Computed values

| Compound | Space group | Method | Remark | Result |
|---|---|---|---|---|
| γ-Ag10Te4Br3 | - | r2SCAN | - | volume of the unit cell 3380 Å³; number of formula units Z 8 |
| RuTeS | P21/c | r²SCAN+rVV10 | - | unit cell volume 227.5 Å³; number of formula units Z 4 |
| In2AlN2As | P3m1 | r2SCAN | - | conventional cell volume (6 atoms) 106.6 Å³; volume per atom 17.76 Å³ |
| HfZrAuCu | Cmm2 | BEEF-vdW | - | cell volume (Z = 2) 151.0 Å³ |
| potassium palladium neptunium sulfide K2Pd3NpS6 | Fmmm | r2SCAN | - | volume of the unit cell (Z = 8) 2313 Å³ |
| MoOSe | P213 | PET-OMAD-S (machine-learned potential) | - | cell volume V (Z = 4) 171.2 Å³ |
| cobalt bromide CoBr2 | P-3m1 | B3LYP | it relaxed far from the starting structure | unit-cell volume 116.4 Å³; number of atoms in the cell 3 |
| B2 NiGa | Pm-3m | LDA | - | cell volume V 23.17 Å³; number of atoms in the cell 2 |
| Ta-Rh-Ni compound TaRhNi2 | P4/mmm | r²SCAN+rVV10 | - | cell volume 50.99 Å³; number of atoms in the cell 4 |
| zirconium sulfide Zr5S4 | I4/m | PBEsol | - | unit cell volume (18 atoms) 358.7 Å³ |
| HfMn9O20 | C2/m | PBE+U | - | volume of the conventional unit cell (60 atoms) 604.8 Å³ |
| alpha-Cu2V2O7 | - | MACE-MPA-0 (machine-learned potential) | not the ground state | unit cell volume 1190 Å³; number of formula units Z 8 |